* HgFe(SCN)4 (iron mercury thiocyanate) (I-4): r²SCAN elastic modulus c11 27.0 GPa, elastic modulus c12 6.0 GPa, elastic modulus c13 6.5 GPa, elastic modulus c33 6.1 GPa, elastic modulus c44 4.9 GPa, elastic modulus c66 2.8 GPa
* Cu3VSe2S2 (Cmm2): r²SCAN elastic modulus c11 83.1 GPa, elastic modulus c12 33.1 GPa, elastic modulus c13 19.9 GPa, elastic modulus c22 74.1 GPa, elastic modulus c23 20.0 GPa, elastic modulus c33 88.5 GPa
* VNiPd (Imm2): r²SCAN elastic modulus c11 292 GPa, elastic modulus c12 189 GPa, elastic modulus c13 107 GPa, elastic modulus c22 269 GPa, elastic modulus c23 189 GPa, elastic modulus c33 319 GPa
* PrPdAl (P-62m): r²SCAN elastic modulus c11 116 GPa, elastic modulus c12 61.0 GPa, elastic modulus c13 75.6 GPa, elastic modulus c33 154 GPa, elastic modulus c44 46.4 GPa
* Sc5Bi3 (Pnma): r²SCAN elastic modulus c11 115 GPa, elastic modulus c12 44.5 GPa, elastic modulus c13 42.5 GPa, elastic modulus c22 123 GPa, elastic modulus c23 45.9 GPa, elastic modulus c33 114 GPa
* Tl2TiF6 (P-3m1): r²SCAN elastic modulus c11 53.7 GPa, elastic modulus c12 33.5 GPa, elastic modulus c13 24.5 GPa, elastic modulus c33 44.1 GPa, elastic modulus c44 12.7 GPa, elastic modulus c14 -3.0 GPa
* C30H30Dy2N2O16 (P-1): r²SCAN+rVV10 elastic modulus c24 0.1 GPa, elastic modulus c25 3.4 GPa, elastic modulus c26 10.8 GPa, elastic modulus c34 -2.7 GPa, elastic modulus c35 1.9 GPa, elastic modulus c36 -12.1 GPa
* RhGa2Al6 (P-62m): r²SCAN elastic modulus c11 189 GPa, elastic modulus c12 54.5 GPa, elastic modulus c13 65.4 GPa, elastic modulus c33 103 GPa, elastic modulus c44 41.3 GPa
* AuIrTe2 (R-3m): r²SCAN+rVV10 elastic modulus c11 128 GPa, elastic modulus c12 50.2 GPa, elastic modulus c13 65.2 GPa, elastic modulus c33 257 GPa, elastic modulus c44 7.6 GPa, elastic modulus c14 -0.2 GPa
* MnPt6Zn5 (Cmmm): r²SCAN elastic modulus c11 273 GPa, elastic modulus c12 151 GPa, elastic modulus c13 166 GPa, elastic modulus c22 271 GPa, elastic modulus c23 166 GPa, elastic modulus c33 232 GPa
* C2H6K3O8P (P-1): r²SCAN+rVV10 elastic modulus c24 2.5 GPa, elastic modulus c25 0.2 GPa, elastic modulus c26 -1.7 GPa, elastic modulus c34 6.1 GPa, elastic modulus c35 5.9 GPa, elastic modulus c36 0.4 GPa
* BaSrY4O8 (Pmc21): r²SCAN elastic modulus c44 61.7 GPa, elastic modulus c55 57.6 GPa, elastic modulus c66 65.9 GPa
* Y5Si2Sb2 (Cmce): r²SCAN+rVV10 elastic modulus c44 32.5 GPa, elastic modulus c55 48.5 GPa, elastic modulus c66 20.8 GPa
* Mn5Ti(PO4)6 (P1): r²SCAN+U elastic modulus c11 223 GPa, elastic modulus c12 99.7 GPa, elastic modulus c13 94.3 GPa, elastic modulus c22 228 GPa, elastic modulus c23 86.0 GPa, elastic modulus c33 182 GPa
* NiInNbS3 (Cmcm): r²SCAN elastic modulus c11 137 GPa, elastic modulus c12 27.0 GPa, elastic modulus c13 20.5 GPa, elastic modulus c22 49.4 GPa, elastic modulus c23 12.9 GPa, elastic modulus c33 175 GPa
* Y4Se7S (P1): r²SCAN elastic modulus c11 118 GPa, elastic modulus c12 55.7 GPa, elastic modulus c13 46.1 GPa, elastic modulus c22 124 GPa, elastic modulus c23 37.5 GPa, elastic modulus c33 158 GPa